Task: estimate the r2SCAN+DMFT at 600 K with a fixed double counting result for the Fe-Pd-Cu-Al compound Fe6PdCuAl8 [R3m, rhombohedral].
Answer: percentage of magnetic-ion-derived states at the poorer edge of the DMFT gap Eg, reported as 0 if Eg is zero or set by a wide band 0.00 % and electronic heat capacity coefficient by DMFT 42 mJ/(mol K²)

Q: What does PBEsol+DMFT at 600 K with a fixed double counting give for Co3Se4 [C2/m] (double counting: fixed, bands: pbesol, kelvin: 600)?
A: The percentage of magnetic-ion-derived states at the poorer edge of the DMFT gap Eg, reported as 0 if Eg is zero or set by a wide band is 0.00 % and the electronic heat capacity coefficient by DMFT is 23.38 mJ/(mol K²).

Task: estimate the PBEsol+DMFT at 600 K with a fixed double counting result for Ti5Ge3 (titanium germanide) [P6_3/mcm, hexagonal].
Answer: percentage of magnetic-ion-derived states at the poorer edge of the DMFT gap Eg, reported as 0 if Eg is zero or set by a wide band 0.00 % and electronic heat capacity coefficient by DMFT 16.16 mJ/(mol K²)

Task: estimate the PBEsol+DMFT at 600 K with a fixed double counting result for the Tm-Ni-Al compound TmNiAl2 [Cmcm, orthorhombic] (remark: 4f levels left out).
Answer: percentage of magnetic-ion-derived states at the poorer edge of the DMFT gap Eg, reported as 0 if Eg is zero or set by a wide band 0.00 % and electronic heat capacity coefficient by DMFT 4.12 mJ/(mol K²)

Task: estimate the PBEsol+DMFT at 600 K with a fixed double counting result for C15b HfNi5.
Answer: percentage of magnetic-ion-derived states at the poorer edge of the DMFT gap Eg, reported as 0 if Eg is zero or set by a wide band 0.00 % and electronic heat capacity coefficient by DMFT 28.08 mJ/(mol K²)

Task: estimate the r2SCAN+DMFT at 600 K with a fixed double counting result for the Hf-Ni-Al compound Hf6NiAl2 [P-62m, hexagonal].
Answer: percentage of magnetic-ion-derived states at the poorer edge of the DMFT gap Eg, reported as 0 if Eg is zero or set by a wide band 0.00 % and electronic heat capacity coefficient by DMFT 19.26 mJ/(mol K²)

Q: What does r2SCAN+DMFT at 600 K with a fixed double counting give for the Tm-Ni-Sn compound TmNiSn [Pnma, orthorhombic] (remark: 4f levels left out)?
A: The percentage of magnetic-ion-derived states at the poorer edge of the DMFT gap Eg, reported as 0 if Eg is zero or set by a wide band is 0.00 % and the electronic heat capacity coefficient by DMFT is 4.14 mJ/(mol K²).

Q: What does PBEsol+DMFT at 600 K with a fixed double counting give for ZrTiMn3Si [P63mc] (double counting: fixed, bands: pbesol, kelvin: 600)?
A: The percentage of magnetic-ion-derived states at the poorer edge of the DMFT gap Eg, reported as 0 if Eg is zero or set by a wide band is 0.00 % and the electronic heat capacity coefficient by DMFT is 39.0 mJ/(mol K²).

Q: What does r2SCAN+DMFT at 600 K with a fixed double counting give for GdNi4B [P6/mmm]?
A: The percentage of magnetic-ion-derived states at the poorer edge of the DMFT gap Eg, reported as 0 if Eg is zero or set by a wide band is 0.00 % and the electronic heat capacity coefficient by DMFT is 5.10 mJ/(mol K²).

Task: estimate the PBEsol+DMFT at 600 K with a fixed double counting result for HfFeAl [Amm2].
Answer: percentage of magnetic-ion-derived states at the poorer edge of the DMFT gap Eg, reported as 0 if Eg is zero or set by a wide band 0.00 % and electronic heat capacity coefficient by DMFT 32.4 mJ/(mol K²)

Q: What does PBEsol+DMFT at 600 K with a fixed double counting give for the V-Rh compound VRh [I4_1/amd, tetragonal] (double counting: fixed, bands: pbesol, kelvin: 600)?
A: The percentage of magnetic-ion-derived states at the poorer edge of the DMFT gap Eg, reported as 0 if Eg is zero or set by a wide band is 0.00 % and the electronic heat capacity coefficient by DMFT is 7.4 mJ/(mol K²).

Q: What does r2SCAN+DMFT at 600 K with a fixed double counting give for NbV2S [Cmcm]?
A: The percentage of magnetic-ion-derived states at the poorer edge of the DMFT gap Eg, reported as 0 if Eg is zero or set by a wide band is 0.00 % and the electronic heat capacity coefficient by DMFT is 10.4 mJ/(mol K²).

Q: What does r2SCAN+DMFT at 600 K with a fixed double counting give for the Sr-Ni-Cu compound Sr2NiCu [P6_3/mmc, hexagonal]?
A: The percentage of magnetic-ion-derived states at the poorer edge of the DMFT gap Eg, reported as 0 if Eg is zero or set by a wide band is 0.00 % and the electronic heat capacity coefficient by DMFT is 8.12 mJ/(mol K²).

Task: estimate the PBEsol+DMFT at 600 K with a fixed double counting result for Lu2CoRu3 [R-3m].
Answer: percentage of magnetic-ion-derived states at the poorer edge of the DMFT gap Eg, reported as 0 if Eg is zero or set by a wide band 0.00 % and electronic heat capacity coefficient by DMFT 19.8 mJ/(mol K²)

Task: estimate the r2SCAN+DMFT at 600 K with a fixed double counting result for V3N2 [R-3c].
Answer: percentage of magnetic-ion-derived states at the poorer edge of the DMFT gap Eg, reported as 0 if Eg is zero or set by a wide band 0.00 % and electronic heat capacity coefficient by DMFT 9.85 mJ/(mol K²)

Experiment gives Cr2GeC (Cr2AlC type, P63/mmc) a Sommerfeld coefficient of 26.12 mJ/(mol K²) (specific heat).
Task: estimate the PBEsol+DMFT at 600 K with a fixed double counting result for Cr2GeC MAX phase (double counting: fixed, bands: pbesol, kelvin: 600).
Answer: percentage of magnetic-ion-derived states at the poorer edge of the DMFT gap Eg, reported as 0 if Eg is zero or set by a wide band 0.00 % and electronic heat capacity coefficient by DMFT 12.8 mJ/(mol K²)